Computed values

Ba3Sn2 [#96], substitutional In on the Sn site by r2SCAN with HSE06 band edges => zero phonon line (hole capture at charge -1) 0.41 eV, relaxation energy (hole capture at charge -1) 0.05 eV, emission peak if radiative (hole capture at charge -1) 0.36 eV, emission width at 300 K (hole capture at charge -1) 0.12 eV
monoclinic HfO2, B interstitial defect by r2SCAN with HSE06 band edges (remark: further charges may be stable) => zero phonon line (hole capture at charge -1) 4.74 eV, emission width at 300 K (hole capture at charge -1) 0.64 eV